First-principles data

We ran HSE06 on AgScUSe₄ [No. 74] and found that its theoretical least direct gap is 1.75 eV.

When TiMoNi₂Zn₂ [No. 164] is calculated with r²SCAN, the formation energy is -0.21 eV/atom.

When Si on the N site (Si_N) in SrSiN₂ [No. 14] (Wyck. 4e, frac. coords 0.28 0.73 0.12, defect's lowest-energy growth limit) is calculated with r²SCAN with HSE06 band edges (remark: further charges may be stable), the formation energy with Fermi level in mid gap is 4.14 eV.

When MoNiAl₂ [No. 225] (+3% equibiaxial strain in (001)) is calculated with GGA-PBEsol, the density is 6.322 g/cm³, the mean distance to the nearest neighbour is 2.613 Å, the shortest distance from Mo to its first shell of neighbours is 2.613 Å, the longest distance from Mo to its first shell of neighbours is 2.613 Å and the strain normal to the (001) plane is -3.100 %.

When KCu₂PO₄ [No. 121] is calculated with GGA-PBEsol, the hole mass (harmonic mean over directions) is 1.695 m_e.

We ran r²SCAN on a NbPt₂/ZnSe (001) Schottky junction and found that its interface energy is 1.54 J/m².

When Ta₄Mo [No. 166] is calculated with HSE06, the density of states within about 0.2 eV of the Fermi level is 0.841 states/eV per atom, the shear modulus (Hill average) is 78.89 GPa, the Young's modulus (Hill average) is 211.2 GPa, the elastic constant C11 is 315.8 GPa, the elastic constant C12 is 182.8 GPa and the elastic constant C13 is 151.8 GPa.

When holes in Sr(BF4)2 [P-3m1] is calculated with r²SCAN + SOC (remark: The holes are so heavy that they may hop rather than move in bands, which the calculation assumes), the Seebeck coefficient at 900 K (doping 1e+18 per cm³) is 915 μV/K, the Seebeck coefficient at 900 K (doping 1e+19 per cm³) is 716 μV/K, the Seebeck coefficient at 900 K (doping 1e+20 per cm³) is 518 μV/K and the Seebeck coefficient at 900 K (doping 1e+21 per cm³) is 320 μV/K.

We ran r²SCAN+rVV10 on C8H8N2O2S4Zn [P-1] and found that its distance to the next valence band is 0.00 eV.

We ran HSE03 on Sn₃InGe₁₁C₃ [No. 1] (dopants on mutually distant sites) (remark: doubtful: it includes the strain energy of another functional's geometry) and found that its interaction energy of the pair (negative for attraction) is -1.131 eV.

We ran HSE06 on Zn₂PdAuO₄ [No. 10] and found that its theoretical band gap is 1.29 eV.

When Ba₂AuIn₄Ge₃ [No. 115] is calculated with r²SCAN, the mean Bader charge (Ba) is 1.30 e, the mean Bader charge (Au) is -1.09 e, the mean Bader charge (In) is 0.19 e and the mean Bader charge (Ge) is -0.75 e.

When Ni4Pt5 [P1] is calculated with r²SCAN, the states at the Fermi level per eV per atom of its element (Ni 3d) is 0.78 and the states at the Fermi level per eV per atom of its element (Pt 5d) is 0.61.

We ran r²SCAN on La(CO₃)F [No. 189] and found that its field gradient Vzz (La) is 1.04 ×10²¹ V/m², its field gradient's asymmetry (La) is 0.83, its quadrupole coupling size (La) is 5.19 MHz, its highest NQR line (La) is 1.03 MHz, its field gradient Vzz (C) is 3.16 ×10²¹ V/m² and its field gradient's asymmetry (C) is 0.08.

When MoMg₆ [No. 225] is calculated with LDA, the lowest optical phonon at the zone centre (negative if imaginary) is -41.53 cm⁻¹.

When La₂HCl₃ [No. 12] is calculated with r²SCAN+rVV10, the magnetic moment is 0.00 μB/atom.

When Y₂Zr₂O₇ [No. 4] is calculated with r²SCAN shifted to the HSE06 gap, the refractive index at 589 nm (at 36° from a) is 2.02, the refractive index at 589 nm (at 44° from c) is 2.02 and the refractive index at 589 nm (along b) is 2.08.

When ScRh₂Al [No. 225] is calculated with r²SCAN, the interband ε2 (3 eV) is 12 and the interband ε2 (5 eV) is 15.

When the CaNi₂Cu₄(101) surface [No. 139] (3.8 Å thick layer) is calculated with HSE06 (remark: doubtful: it includes the strain energy of another functional's geometry), the surface energy is 1.47 J/m2.

When Fr₂RbScBr₆ [No. 225] is calculated with r²SCAN+rVV10, the electron density of states mass is 7.5 m_e, the effective density of conduction states at 300 K is 5.1e+20 per cm³, the distance to the next conduction band is 0.00 eV, the hole mass is 2.7 m_e, the hole density of states mass is 9.2 m_e and the effective density of valence states at 300 K is 7e+20 per cm³.

We ran r²SCAN+rVV10 on hexagonal ZrNi₃ (10-10) on an orthorhombic Si₂N₂O (010) substrate (remark: this method failed a lab check: work of separation) and found that its work of separation is 2.75 J/m².

We ran r²SCAN+U on Sr₄ScMoO₈ [No. 10] (remark: has imaginary modes; without LO-TO splitting) and found that its highest zone-center phonon is 853 cm-1.

When amorphous Al59Hf41 oxide is calculated with r²SCAN with HSE06's shift (remark: a learned potential made the glass), the theoretical Tauc gap is 5.808 eV and the refractive index at 633 nm is 1.876.

When Ti4RhIr3 [I4/mmm] is calculated with r²SCAN, the mean Bader charge (Ti) is 1.52 e, the mean Bader charge (Rh) is -1.15 e and the mean Bader charge (Ir) is -1.64 e.

When CsLiMgS2 [C2/m] is calculated with M11, the theoretical widest gap near the Fermi level is 8.653 eV and the theoretical gap between filled and empty levels is 8.653 eV.

We ran r²SCAN on BaMg₂Tl₂ [No. 139] and found that its unscreened plasma energy of free electrons is 4.41 eV, its least unscreened plasma energy over polarisations is 4.27 eV, its lowest plasmon is 9.87 eV, its plasmonic quality −ε1/ε2 at 633 nm is 0.49, its sunlight absorbed by an opaque piece is 42 % and its daylight through a 10 nm film is 31 %.

When ZnPt₃O₈ [No. 166] is calculated with r²SCAN+rVV10, the absorption of a small sphere in water (400 to 700 nm) is 6.1 μm²/μm³ and the absorption of a small sphere in water (700 to 1350 nm) is 7.0 μm²/μm³.

We ran HSE06 on C replacing O (C_O) in CsAgO [No. 139] and found that its transition level above valence band (+2/+1) is 0.50 eV, its transition level below conduction band (+2/+1) is 2.25 eV, its transition level above valence band (+1/0) is 1.86 eV, its transition level below conduction band (+1/0) is 0.89 eV, its transition level above valence band (0/-1) is 2.51 eV and its transition level below conduction band (0/-1) is 0.23 eV.

When CuAu-I ordered InGaAs2 [P-4m2] is calculated with HSE06, the theoretical band gap is 0.71 eV. Experimentally, Ga0.5In0.5As (alloy, F-43m) has a band gap of 0.75 eV.

When NbSnS₂Se₂ [No. 187] (under 1.5 GPa pressure) is calculated with r²SCAN+D3(BJ), the lowest optical phonon at the zone centre (negative if imaginary) is 24.26 cm⁻¹.

When I-42d AgInSe2(110) on F-43m CuI(110) is calculated with r²SCAN+rVV10, the work of separation is 0.67 J/m², the shortest distance across is 2.34 Å and the interface dipole is 0.21 eV.

When ZnInGaSeS3 [P1] is calculated with r²SCAN, the electronic permittivity is 5.73, the ionic permittivity is 3.38, the refractive index is 2.39, the birefringence is 0.030, the reflectance below the gap is 0.169 and the electronic polarisability is 24.1 Å³ per formula unit.